Calculated properties

According to r²SCAN+rVV10, Cs₂AgIrCl₆ (Fm3̄m) has a calculated density of 4.99 g/cc, a decomposition energy ΔE_d (compound minus competing phases) of -16 meV/atom and a cohesive energy of the solid of 3.46 eV atom⁻¹.

According to a learned potential, Reuss's bound at 300 K, on a structure that the potential relaxed and DFT didn't, BaOs₄Sb₁₂ (Im3̄) has a MLIP-predicted bulk modulus (Reuss average) at 300 K of 106.6 GPa.